First-principles data

1. hexagonal WSe3 in P6/mmm: DFT-PBE unit cell volume 393.9 Å³, number of formula units Z 3
2. monoclinic LaRuSn in C2/m: DFT-r2SCAN unit cell volume 289.7 Å³, number of formula units Z 4